Computed values

* Se4 Ta1 Ti1 (P2/m, monoclinic): r²SCAN+rVV10 barrier to sliding 2.82 meV/Å², barrier to sliding, at the harder gap if there are two 2.82 meV/Å²